Computed values

La2Ag4MgCd [P4/mmm] / DFT-r2SCAN / unit-cell volume (8 atoms): 188.0 Å³
TaPt [P4/nmm, No. 129] / DFT (LDA) / unit cell volume: 64.35 Å³ / number of atoms in the cell: 4
Mg2Pt2ZnIn [P-4m2, No. 115] / DFT-PBEsol / cell volume V (6 atoms): 117.5 Å³
RaCd2Sb2 [P-3m1, No. 164] / DFT-HSE06 / unit cell volume: 169.9 Å³ / number of atoms in the cell: 5
ordered Zn0.25Cd0.25Hg0.5S [P-42m, No. 111] / DFT-r2SCAN / cell volume: 193.3 Å³ / number of atoms in the cell: 8
K3AgF7 [Cm, No. 8] / DFT-r2SCAN / cell volume V: 370.0 Å³ / number of formula units Z: 2
VCrP4 [Cm] / DFT-r2SCAN / unit-cell volume (Z = 2): 157.6 Å³
MgCd5Se2Te4 [P3m1, No. 156] / GAM / unit cell volume (12 atoms): 428.2 Å³
lonsdaleite-type Sn / MACE-MPA-0 (machine-learned potential) / cell volume V (4 atoms): 142.3 Å³
scheelite-type LuVO4 / DFT-PBEsol / volume of the unit cell (24 atoms): 268.3 Å³ / volume per atom: 11.18 Å³
FeSiO3 [Pbca] / DFT-HSE06 / cell volume V: 893.6 Å³ / number of formula units Z: 16
PbBiAsO5 [P-1, No. 2] / DFT-r2SCAN / unit cell volume (16 atoms): 258.4 Å³ / volume per atom: 16.15 Å³